Computed values

## Sn4GaCu3La2 (P-4m2)
r2SCAN results
interband ε2 (0.5 eV): 68
interband ε2 (0.75 eV): 53
interband ε2 (1 eV): 37
interband ε2 (1.25 eV): 31
interband ε2 (1.5 eV): 27
interband ε2 (2 eV): 23

## DyNiZn (P-62m)
r2SCAN results
interband ε2 (3 eV): 12
interband ε2 (5 eV): 5.8